Computed values

Calculations on Ca$_3$B$_2$N$_4$ (space group Pnnm) with DFT-r2SCAN yield a modulus of rigidity of 47.3 GPa, a Young modulus of 121 GPa, a Poisson's ratio ν of 0.28, a density of 2.52 g/cc, a bulk modulus B of 93.1 GPa and a universal elastic anisotropy index of 0.58. Measurements on Ca3B2N4 (β, cubic, Im-3m) find a density of 2.511 g/cm³ (calculated from X-ray cell). Calculations on Ca$_4$SiN$_4$ (space group P2$_1$/c) (at 600 K) with DFT-r2SCAN yield a frequency below which phonons contribute 50% of κ$_L$ of 64 1/cm and a frequency below which phonons contribute 90% of κ$_L$ of 242 1/cm. With r²SCAN with HSE06 band edges, we obtain for RhGe on InGaAs2(110) (remark: this method failed a lab check: a barrier's change between two contacts on one III–V crystal; this method failed a lab check: a barrier's change between two nitrides or other such compounds on Si or Ge) a Φ$_{Bn}$ of -0.0893 eV and a Φ$_{Bp}$ of 0.608 eV. Calculations on CaNiGe (100) (space group P4/nmm) (6.2 Å film) with HISS yield a work function of 3.2 eV. Calculations on W2NiIr9 (space group P4/mmm) with DFT-r2SCAN yield a mean atoms-in-molecules (AIM) basin volume for W of 11.7 Å3, a mean atoms-in-molecules (AIM) basin volume for Ni of 10.0 Å3 and a mean atoms-in-molecules (AIM) basin volume for Ir of 15.2 Å3. With HSE06+BSE, we obtain for NaBTiO$_4$ (space group I-4) a lowest direct exciton binding energy of 2.121 eV, an optical gap (lowest bright exciton) of 4.224 eV and a real part of the complex refractive index at 589 nm with excitonic effects of 1.819. Calculations on Sr on Ag's site in AgInS2 (space group R-3m) with DFT-HSE06 yield an ε(0/+1) − E$_v$ of 0.90 eV and an E$_c$ − ε(0/+1) of 0.01 eV. With DFT-r2SCAN, we obtain for substitutional P on the O site (P$_\text{O}$) (next to 1 Hf, 2 La and 1 Sr) in SrLa$_2$HfO$_6$ (space group R3) (1 in 18) a net spin magnetisation per cell of 1 Bohr magnetons and a maximum atom-resolved spin moment of 0.582 Bohr magnetons. Calculations on HoTeI (space group Pmmn) with r²SCAN+rVV10 (remark: 4f levels left out) yield an energy above the convex hull of 4 meV atom⁻¹, a density of 6.22 g/cc and a ΔH$_f$ (incl. SOC) of -1.615 eV atom⁻¹. With DFT-r2SCAN, we obtain for Gd$_2$B$_3$C$_2$ (space group Cmmm) a net magnetization of 0.0 μB per atom. Calculations on substitutional Li on the Be site (Li$_\text{Be}$) in SrBe$_2$N$_2$ (space group I4/mcm) with r²SCAN with HSE06 band edges (remark: further charges may be stable) yield a ZPL of the conduction-band-to-defect transition (initial charge state 0) of 2.05 eV, a relaxation energy E$_{rel}$ (electron capture, initial charge 0) of 0.55 eV, a mean energy of the phonons coupled to electron capture by a center of charge 0 of 80 meV, a Huang–Rhys factor (lower bound) for electron capture in the 0 charge state of 6.9, a classical CC-diagram barrier to nonradiative electron trapping by a defect of charge 0 of 1.02 eV and an E$_{em}$ (radiative e⁻ capture, initial charge 0) of 1.50 eV. Calculations on Cs$_2$Ag$_2$TiSe$_4$ (space group C222) with r²SCAN+rVV10 yield an electric field gradient V$_{zz}$ at Cs of -5.19 ×10²¹ V/m², a η$_Q$(Cs) of 0.57, a modulus of the cesium nuclear quadrupole coupling e²Qq/h of 0.431 MHz, a highest-frequency Cs NQR line of 0.089 MHz, an electric field gradient V$_{zz}$ at Ti of -1.30 ×10²¹ V/m² and a η$_Q$(Ti) of 0.06. With DFT-HSE06, we obtain for interstitial Ag in amorphous GeO2 (mean over sites) (remark: this method failed its lab check; a learned potential made the glass) an ε(+1/+2) − E$_v$ of 0.02 eV, an E$_c$ − ε(+1/+2) of 5.20 eV, an ε(0/+1) − E$_v$ of 4.72 eV, an E$_c$ − ε(0/+1) of 0.50 eV, an ε(−1/0) − E$_v$ of 3.89 eV and an E$_c$ − ε(−1/0) of 1.33 eV. Calculations on ZrMnGe (space group P-62m) with DFT-r2SCAN yield a net magnetization of 1.0 μB per atom. With BEEF-vdW, we obtain for substitutional Hf on the vanadium site (Hf$_\text{V}$) (next to 4 Ti and 4 V) in TiV$_2$Ir (space group F-43m) (1 in 16) a N(E) within ~0.4 eV of E$_F$ of 0.893 states/eV per atom. With DFT-r2SCAN, we obtain for Ba$_3$MgIrO$_6$ (space group R-3c) a √⟨u_c²⟩ of Ba at 298 K of 0.081 Å, an rms displacement of Ba perpendicular to c at 298 K of 0.080 Å, a √⟨u_c²⟩ of Mg at 298 K of 0.076 Å, an rms displacement of Mg perpendicular to c at 298 K of 0.087 Å, a √⟨u_c²⟩ of Ir at 298 K of 0.056 Å and an rms displacement of Ir perpendicular to c at 298 K of 0.061 Å. Calculations on Hg3UBr6 (space group #58) with r²SCAN+rVV10 yield a first-neighbor distance r(U–Br) of 2.65 Å and a shortest Hg–Hg distance of 2.69 Å. With DFT-r2SCAN, we obtain for La2MgAu3Zn4 (space group P-4m2) a L* of 82, a CIELAB red-green coordinate a* of -2, a CIELAB b* of 10 and a CIELAB chroma C* of 10. Calculations on substitutional Hf on the Ta site (Hf$_\text{Ta}$) (10-fold site) in Ta$_2$Ni$_3$ (space group P4/nmm) (1 in 16) with DFT-r2SCAN yield a lattice parameter a of 3.149 Å, a c of 13.62 Å, an average bond length at the dopant site (10 nearest neighbors) of 2.640 Å and a change in average atomic volume of 0.516 %. With DFT-r2SCAN, we obtain for La$_3$Mg$_3$Ir$_2$In (space group P-62m) a DOS at E$_F$ of 0.67 per eV per atom. Calculations on TiRhAu (space group Imm2) with DFT-r2SCAN yield a modulus of rigidity of 53.0 GPa, a Young modulus of 145 GPa, a Poisson's ratio ν of 0.37, a density of 12.3 g/cc, a bulk modulus B of 180 GPa and a universal elastic anisotropy index of 3.0. Calculations on MgMnV$_4$O$_{12}$ (space group C2) with DFT-HSE06 yield a largest magnitude of the magnetisation integrated over one Mn-centred atomic sphere of 4.13 Bohr magnetons. Calculations on a NaCl (110) (Fm-3m)/InGaP$_2$ (100) (P-4m2) [zincblende (110)] stack, coincidence cell 4 with r²SCAN+rVV10 yield a work of separation per unit area of 0.801 J/m2, a minimum interfacial distance of 2.67 Å and an interface dipole Δ of -1.13 eV. Calculations on Ti$_3$Ni$_{12}$Sb (space group P4/mmm) with DFT-r2SCAN yield an electric field gradient V$_{zz}$ at Sb of 4.19 ×10²¹ V/m², a η$_Q$(Sb) of 0.00, a modulus of the antimony nuclear quadrupole coupling e²Qq/h of 55.0 MHz and a highest-frequency Sb NQR line of 16.5 MHz.